[DFT-r2SCAN] Ca2Pt3Cu (P63/mmc): field gradient Vzz (Ca) = -0.64 ×10²¹ V/m², field gradient's asymmetry (Ca) = 0.00, quadrupole coupling size (Ca) = 0.633 MHz, highest NQR line (Ca) = 0.136 MHz, field gradient Vzz (Cu) = -5.38 ×10²¹ V/m², field gradient's asymmetry (Cu) = 0.00
[DFT-r2SCAN] HfRuGa5 (P4/mmm): field gradient Vzz (Hf) = -11.6 ×10²¹ V/m², field gradient's asymmetry (Hf) = 0.00, quadrupole coupling size (Hf) = 945 MHz, highest NQR line (Hf) = 203 MHz, field gradient Vzz (Ru) = 1.45 ×10²¹ V/m², field gradient's asymmetry (Ru) = 0.00